formula; space group; system; theory; result
InSb2S4F; C2/m; electrons in the conduction band; HSE06 + SOC; "S (900 K, doping 1e+18 cm⁻³) -578 uV/K; S (900 K, doping 1e+19 cm⁻³) -382 uV/K; S (900 K, doping 1e+20 cm⁻³) -198 uV/K; S (900 K, doping 1e+21 cm⁻³) -77 uV/K"
Pd5Au4Zn; P4/mmm; -; DFT (r2SCAN); "Drude plasma energy ħΩ_p 6.17 eV; square root of the mean-square Fermi velocity 7.77 ×10⁵ m/s; ρ0 × λ 11.1 ×10⁻¹⁶ Ω m²; minimum plasma frequency 5.47 eV; plasma frequency along the direction where it is highest 6.49 eV; ρλ along the most favorable axis 9.53 ×10⁻¹⁶ Ω m²"